Formula	Symmetry	System	Functional	Remark	Result
Ge11Si18P3	P1, triclinic	-	r2SCAN meta-GGA	-	energy above hull 85 meV/atom; cohesive energy 4.23 eV/atom; states at Fermi level 0.21 per eV per atom; unenhanced Sommerfeld coefficient 15.7 mJ/(mol K²); density 3.47 g/cm³
La4Pd12Ag	Im-3m, cubic	-	r2SCAN meta-GGA	-	energy above hull 9 meV/atom; cohesive energy 4.75 eV/atom; states at Fermi level 0.24 per eV per atom; unenhanced Sommerfeld coefficient 9.5 mJ/(mol K²); density 9.93 g/cm³
Ta3Mn	Cmmm, orthorhombic	with the lattice vectors of W3Mn	PBEsol+DMFT	-	electronic heat capacity coefficient γ 10.024 mJ/(mol K²)
NiCu3Ga	Cmcm, orthorhombic	-	r2SCAN meta-GGA	-	energy above hull 107 meV/atom; cohesive energy 3.89 eV/atom; states at Fermi level 0.36 per eV per atom; unenhanced Sommerfeld coefficient 4.30 mJ/(mol K²); density 8.88 g/cm³
La12MgIn3	P4/mmm, tetragonal	-	r2SCAN meta-GGA	-	energy above hull 16 meV/atom; cohesive energy 3.80 eV/atom; states at Fermi level 1.19 per eV per atom; unenhanced Sommerfeld coefficient 45.0 mJ/(mol K²); density 6.40 g/cm³
Ti3TaCo4	P4/mmm	-	PBEsol+DMFT	-	electronic heat capacity coefficient γ 27.872 mJ/(mol K²)
CoMoSe4	P2/c	-	PBEsol+DMFT	-	electronic heat capacity coefficient γ 8.298 mJ/(mol K²)
Cs2UNb3O12	R-3m, rhombohedral	-	r2SCAN meta-GGA	-	energy above hull 70 meV/atom; cohesive energy 6.13 eV/atom; states at Fermi level 0.37 per eV per atom; unenhanced Sommerfeld coefficient 15.7 mJ/(mol K²); density 5.32 g/cm³; formation energy with spin-orbit coupling -2.810 eV/atom
Mn3Pt	Pm-3m, cubic	-	PBEsol+DMFT	not the ground state	electronic heat capacity coefficient γ 60.48 mJ/(mol K²)
Ni7Ge8	P2/m, monoclinic	-	r2SCAN meta-GGA	-	energy above hull 40 meV/atom; cohesive energy 4.45 eV/atom; states at Fermi level 0.33 per eV per atom; unenhanced Sommerfeld coefficient 11.7 mJ/(mol K²); density 8.05 g/cm³
double perovskite Sr2MgReO6	-	-	r2SCAN meta-GGA	-	energy above hull 0.0 meV/atom; cohesive energy 5.71 eV/atom; states at Fermi level 0.36 per eV per atom; unenhanced Sommerfeld coefficient 8.5 mJ/(mol K²); density 6.54 g/cm³; formation energy with spin-orbit coupling -2.717 eV/atom
Zr7Ni10	Cmce	-	r2SCAN meta-GGA	-	energy above hull 19 meV/atom; cohesive energy 5.51 eV/atom; states at Fermi level 0.70 per eV per atom; unenhanced Sommerfeld coefficient 27.9 mJ/(mol K²); density 7.93 g/cm³